Task: estimate the r²SCAN-L result for Swarts reagent [Ama2, no. 40].
Answer: unit-cell volume 265.8 Å³ and number of atoms in the cell 16

Q: What does r2SCAN give for MgScCsSb2 [I-4m2, no. 119]?
A: The unit-cell volume is 365.0 Å³ and the number of formula units Z is 2.